Simulation summary

Cd4ZnSe5 (R3m), interstitial H, in the growth that favours it most
functional: r2SCAN+rVV10 with HSE06 band edges
E_f(q = +1, E_F = E_VBM): 0.75 eV
E_f(q = -1, E_F = E_VBM): 3.27 eV

TiV2S4Se2 (P-3m1)
functional: rVV10
mean atomic volume: 19 Å³/atom

MgGaNiRu (No. 47)
functional: r2SCAN+rVV10
heat of formation: -0.3 eV atom⁻¹

SnCoMnTi (No. 216)
functional: DFT (r2SCAN)
total DOS at the Fermi energy calculated with SOC: 1.03 per eV per atom

InAu3Ag4 (No. 12)
functional: DFT (r2SCAN)
colour parameter L*: 91
a*: 1
CIE 1976 b* coordinate: 13
colour coordinate C* (CIELAB): 13

Au3CoY4 (No. 123)
functional: DFT (r2SCAN)
magnetisation μ_0M: 0.061 T
Fermi-level spin polarization: 8 %

NiB(111) (Cmcm)/Pr2O2S(01-11) (P-3m1) Schottky contact
functional: r2SCAN+rVV10 with HSE06 band edges
remark: this method failed a lab check: a barrier's change between two metals on one substrate; 4f levels left out
Φ_Bn: 1.52 eV
Φ_Bp: 2.36 eV

PdCs2I3Br (No. 38)
functional: r2SCAN+rVV10
E_hull: 43 meV per atom
E_coh: 2.87 eV atom⁻¹
crystallographic density D_x: 4.25 g cm⁻³
heat of formation with spin-orbit effects included: -1.167 eV atom⁻¹

GaPtAgO4 (001) (No. 74), terminated by half a plane of Ga, with 2 O beneath
functional: DFT (r2SCAN)
tensile surface stress τ averaged over in-plane directions: 0.6 N/m

Na3Li2I3Br2 (I4/mmm)
functional: r2SCAN+rVV10
electron band mass: 0.33 m0

axinite-(Fe) (Al2FeCa2HSi4BO16)
functional: hybrid DFT (HSE06)
maximum absolute local magnetic moment on Fe (atomic-sphere integration): 3.41 μB

Ga7AlP8 (F-43m), Cu on Ga's site
functional: r2SCAN, against HSE06's band edges
deepest defect transition level, from the nearer of the VBM and CBM: 1.13 eV

AgSc5 (No. 8)
functional: DFT (r2SCAN)
maximum spin moment within an atomic sphere: 0.41 μB

NaSi3BO8 (P-1)
functional: DFT (r2SCAN)
strongest infrared line wavenumber: 966 1/cm
I_IR of the strongest band: 2003 km/mol
total infrared intensity: 10278 km/mol
highest polar longitudinal optical phonon frequency: 1252 1/cm

Y2BaGe3O10 (No. 11)
functional: DFT (r2SCAN)
elastic tensor component C11: 160 GPa
elastic tensor component C12: 74.2 GPa
elastic tensor component C13: 66.7 GPa
elastic tensor component C22: 121 GPa
elastic tensor component C23: 63.9 GPa
elastic tensor component C33: 177 GPa

Zn2TeSe (Pna21)
functional: r2SCAN+rVV10
mean atomic volume: 25 Å³/atom

HgCu2GeTeS3 (No. 8)
functional: hybrid DFT (HSE06)
calculated smallest direct band-gap energy E_g,dir: 0.85 eV
calculated band-gap energy (incl. SOC): 0.79 eV
calculated lowest direct energy gap with spin–orbit effects: 0.79 eV

Hg2SnSiAs4 (I-4)
functional: r2SCAN+rVV10
ε″ (interband, 3 eV): 14
ε″ (interband, 5 eV): 9.6

PaHg2F7 (No. 9)
functional: r2SCAN+rVV10
E_hull: 0.0 meV per atom
E_coh: 4.44 eV atom⁻¹
crystallographic density D_x: 8.19 g cm⁻³
heat of formation with spin-orbit effects included: -2.991 eV atom⁻¹

SrZnSe2O6 (No. 14)
functional: DFT (r2SCAN)
E_hull: 0.0 meV per atom
E_coh: 4.17 eV atom⁻¹
crystallographic density D_x: 4.30 g cm⁻³
measured: SrZnSe2O6 (monoclinic): density = 4.35 g/cm³ (calculated from X-ray cell)

PdPbP2O7 (No. 62)
functional: r2SCAN shifted to the HSE06 gap
refractive index n_a at 589 nm: 1.95
refractive index at 589 nm for light polarized along b: 1.87
index of refraction for c-polarized light (589 nm): 1.97

Ga2Ca2O5 (No. 46)
functional: DFT (r2SCAN)
a-axis CTE at 300 K: 24.0 ppm/K
b-axis CTE at 300 K: 1.6 ppm/K
linear thermal expansion coefficient along the c axis at 300 K: 5.8 ppm/K

Cu2Rb3CsP2 (No. 6)
functional: hybrid DFT (HSE06)
calculated smallest direct band-gap energy E_g,dir: 1.70 eV
calculated band-gap energy (incl. SOC): 1.69 eV

ZrSiSe(001) (P4/nmm) on TlInTe2(110) (I4/mcm)
functional: r2SCAN+rVV10
remark: this method failed a lab check: work of separation
work of separation: 0.246 J/m2

Bi3ZnHf5 (No. 193)
functional: DFT (r2SCAN)
real part ε_1 of the complex permittivity for 633 nm light: -0.78
imaginary part of the dielectric function at 633 nm: 23

Zn5Mg7Y (No. 44)
functional: DFT (r2SCAN)
yttrium 4d density of states at the Fermi energy per eV per yttrium atom: 0.86
zinc 3d density of states at the Fermi energy per eV per zinc atom: 0.005

Cu3KRb2AsP (No. 160)
functional: DFT (r2SCAN)
heat of formation: -0.4 eV atom⁻¹

Fm-3m YP(100) on P42/mnm TiO2(100)
functional: r2SCAN+rVV10 with HSE06 band edges
remark: this method failed a lab check: a barrier's change between two metals on one substrate
Φ_Bn: 0.47 eV
Φ_Bp: 2.91 eV

bismuth silicon oxide (No. 197)
functional: BLYP
heat of formation: -1.4 eV atom⁻¹

Zr6PbCd (No. 123), (1,1) superlattice
functional: LAK
electronic density of states near the Fermi level (within about 0.4 eV): 0.857 states/eV per atom

Ba4Au2AsP (P2/m)
functional: DFT (r2SCAN)
heat of formation: -1.1 eV atom⁻¹

CdI2-type tin diselenide, temperature: 600, bands: hse06, carriers: electrons, doping: 19
functional: AMSET without the carriers' screening of phonons (r2SCAN's bands fitted to HSE06's, with spin-orbit coupling)
electron mobility at 600 K (AMSET): 50 cm² V⁻¹ s⁻¹
electron drift mobility along the second-best axis at T = 600 K from AMSET: 53 cm² V⁻¹ s⁻¹
Fröhlich scattering fraction for electrons in the impurity-free crystal at 600 K: 91 %
electron POP scattering rate at 600 K (undoped crystal): 104.0 per ps
μ_n from AMSET at 600 K and 10¹⁹ electrons/cm³: 44 cm² V⁻¹ s⁻¹
electrical conductivity at an electron concentration of 10¹⁹ cm⁻³ and 600 K (AMSET): 71 S/cm